Simulation summary

formula  symmetry  system  method  remark  e-ph coupling constant  average distance an electron travels between collisions at 300 K [nm]
ZnSr2Si  Amm2, #38  -  r²SCAN  doubtful  0.393  3.556
Ta2GeSi3  Cm  on the lattice of W2GeSi3  r²SCAN  -  0.259  15.76